Formula & Symmetry & Case & Functional & Remark & Result & measured \\
\hline
glassy Si32.5Al3.6O51.1N12.8 & - & - & r²SCAN+rVV10 & a learned potential made the glass & vibrational entropy at 300 K 1.53 k_B per atom; zero-point energy 105 meV per atom & - \\
Cu3Si & P63/mmc & - & r2SCAN meta-GGA & - & hull distance 56 meV per atom; crystal binding energy relative to isolated atoms 4.11 eV atom⁻¹; D(E_F) 0.25 per eV per atom; bare linear specific-heat coefficient γ_b 2.40 mJ/(mol K²); calculated density 7.29 g cm⁻³ & - \\
Ti5MnIr6 & P2/m & - & r2SCAN meta-GGA & - & hull distance 7 meV per atom; crystal binding energy relative to isolated atoms 6.67 eV atom⁻¹; D(E_F) 0.65 per eV per atom; bare linear specific-heat coefficient γ_b 18.5 mJ/(mol K²); calculated density 13.59 g cm⁻³; spin-orbit-corrected formation energy per atom -0.883 eV atom⁻¹ & - \\
TiVGe & P4/nmm & shear strain of +3.6% between the [001] and [110] directions & PBEsol+DMFT & - & Sommerfeld coefficient 5.670 mJ/(mol K²) & - \\
NiSiSe3 & C2/m & - & r²SCAN+rVV10 & - & vibrational entropy S_vib at T = 50 K 20.5 J/(mol K); vibrational entropy S_vib at T = 100 K 56.0 J/(mol K); vibrational entropy S_vib at T = 200 K 115.0 J/(mol K); vibrational entropy S_vib at T = 298 K 158.0 J/(mol K); vibrational entropy S_vib at T = 600 K 240.0 J/(mol K); vibrational entropy S_vib at T = 1000 K 302.5 J/(mol K) & - \\
Ag2Ga2Te3Se & C2 & - & r²SCAN+rVV10, harmonic, at constant volume & - & isochoric heat capacity at 298 K from r2SCAN harmonic lattice dynamics 192.0 J/(mol K) & - \\
α-lead(IV) oxide (PbO2) & - & - & r2SCAN meta-GGA & - & constant-volume heat capacity at 50 K 14.1 J/(mol K); constant-volume heat capacity at 100 K 30.0 J/(mol K); constant-volume heat capacity at 200 K 50.4 J/(mol K); constant-volume heat capacity at 298 K 60.9 J/(mol K); constant-volume heat capacity at 600 K 70.8 J/(mol K); constant-volume heat capacity at 1000 K 73.2 J/(mol K) & heat capacity 14.87 cal/(mol K) (α (columbite)) \\
MgCd4Se5 & R3m & - & r²SCAN+rVV10 & - & constant-volume heat capacity at 50 K 103 J/(mol K); constant-volume heat capacity at 100 K 177 J/(mol K); constant-volume heat capacity at 200 K 226 J/(mol K); constant-volume heat capacity at 298 K 238 J/(mol K); constant-volume heat capacity at 600 K 247 J/(mol K); constant-volume heat capacity at 1000 K 248 J/(mol K) & - \\